Simulation summary

TaMoW2 (space group P2/m) was studied in DFT (r2SCAN), where its unit cell volume equals 65.00 Å³, its number of atoms in the cell equals 4 and its volume per atom equals 16.25 Å³.
BaCr2Nb2O11 (space group C2) was studied in r2SCAN+U, where its unit cell volume (Z = 2) equals 493.8 Å³.
Within DFT (r2SCAN), Ba4Zn3HgAs4 (space group P1) is found to have a volume of the conventional unit cell of 350.6 Å³ and a number of atoms in the cell of 12.
Within DFT (r2SCAN), SrHfPt (space group P4/nmm) is found to have a unit cell volume of 162.9 Å³, a number of atoms in the cell of 6 and a volume per atom of 27.15 Å³.
CoMn2O5 (space group P-1) was studied in r2SCAN+U, where its cell volume (Z = 2) equals 161.6 Å³ and its volume per atom equals 10.10 Å³.
Within r2SCAN+D3(BJ)-ATM, CBrN (space group Pmmn) is found to have a unit-cell volume of 132.1 Å³ and a number of atoms in the cell of 6.
rutile TaO2 was studied in hybrid DFT (HSE06), where its cell volume V (6 atoms) equals 70.08 Å³ and its volume per atom equals 11.68 Å³.
Within MACE-MPA-0 (machine-learned potential), BaSrHfRuO6 (space group F-43m) is found to have a cell volume of 549.2 Å³ and a number of formula units Z of 4.
B1 YAs was studied in MS2, where its volume of the conventional unit cell (Z = 4) equals 195.3 Å³ and its volume per atom equals 24.41 Å³.
Fe2Co (space group Fmmm) was studied in EAM (force field), where its unit cell volume (12 atoms) equals 137.7 Å³.
Within hybrid DFT (HSE06), Cs2Al2O(PO4)2 (space group P-1) is found to have a unit cell volume (15 atoms) of 258.4 Å³.
Within DFT (r2SCAN), α-B6O is found to have a volume of the conventional unit cell (hexagonal axes, 42 atoms) of 307.0 Å³.
rhombohedral CsGeBr3 (space group R3m) was studied in PBEsol+D3(BJ) (remark: doubtful: this method may have relaxed the cell to another structure than the given one), where its volume of the unit cell (hexagonal axes, Z = 3) equals 469.2 Å³.
Within r2SCANh, Pb3TiO5 (space group P21) is found to have a cell volume V of 324.4 Å³ and a number of formula units Z of 2.
Within r2SCAN+rVV10, stishovite (SiO2) (space group P42/mnm) is found to have a cell volume V (Z = 2) of 46.50 Å³.
Within HSE06+D3, YClIBr (space group C2) is found to have a volume of the conventional unit cell of 625.1 Å³ and a number of atoms in the cell of 16.
Within r2SCAN+U+rVV10, TlMn2Cl6 (space group P-31m) is found to have a unit cell volume (18 atoms) of 462.1 Å³ and a volume per atom of 25.67 Å³.
Within DFT (PBE), ScInGa2Al4N8 (space group I4mm) is found to have a unit cell volume of 317.4 Å³ and a number of formula units Z of 2.
CsIn3O5 (space group Pnma) was studied in DFT (r2SCAN), where its unit cell volume equals 564.8 Å³ and its number of atoms in the cell equals 36.
Within DFT (r2SCAN), CsZn4Bi2As (space group P4/mmm) is found to have a cell volume V of 219.0 Å³ and a number of atoms in the cell of 8.
Fe2O3 (space group Pnnm) was studied in hybrid DFT (HSE06), where its unit cell volume (Z = 2) equals 159.8 Å³.
PdTe5 (space group P-1) was studied in DFT (PBEsol), where its cell volume (Z = 1) equals 166.8 Å³ and its volume per atom equals 27.80 Å³.
Within DFT (r2SCAN), NaAlS2 (space group R-3m) is found to have a volume of the unit cell (hexagonal axes, Z = 3) of 213.5 Å³ and a volume per atom of 17.79 Å³.
Within DFT (PBE), ScH2F (space group P4/mmm) is found to have a volume of the conventional unit cell of 61.63 Å³ and a number of formula units Z of 1.
B13P2 (space group R-3m) was studied in MACE-MPA-0 (machine-learned potential), where its cell volume (hexagonal axes) equals 398.3 Å³ and its number of atoms in the cell equals 45.
Within DFT (PBEsol), CuAl2-type CuIn2 (space group I4/mcm) is found to have a cell volume V of 229.7 Å³ and a number of atoms in the cell of 12.
Within rev-vdW-DF2, RbPBr6 (space group C2/m) is found to have a volume of the conventional unit cell (Z = 2) of 532.1 Å³.
Within HISS, beta-WB (space group Cmcm) is found to have a volume of the conventional unit cell (8 atoms) of 81.35 Å³.
Within PET-OMat-S+D3(BJ) (machine-learned potential), Mg7CdO8 (space group R-3m) is found to have a unit cell volume (hexagonal axes, 48 atoms) of 471.6 Å³ and a volume per atom of 9.824 Å³.
Within LAK, orthoferrite YFeO3 is found to have a volume of the conventional unit cell of 230.6 Å³ and a number of atoms in the cell of 20.
TaSi5C6 (space group P3m1) was studied in GFN1-xTB (tight binding), where its unit cell volume (Z = 1) equals 140.5 Å³ and its volume per atom equals 11.71 Å³.
Within EAM (force field), NiAl7 (space group C2/m) is found to have a unit cell volume (16 atoms) of 243.4 Å³.